Simulation summary

Formula & Space group & System & Theory & DOS within ~0.2 eV of E$_{F}$ [states/eV per atom] \\
\hline
Ir$_{2}$RhAl$_{3}$ & Cmmm & +1% biaxial strain in the (001) plane & PBEsol+SOC & 0.364 \\